ferroelectric LiTaO<sub>3</sub> (No. 161) / optB86b-vdW / volume of the unit cell (hexagonal axes, 30 atoms): 318.0 Å³
rock-salt AlAs (No. 225) / GFN1-xTB (tight binding) / volume of the unit cell (Z = 4): 132.5 Å³ / volume per atom: 16.56 Å³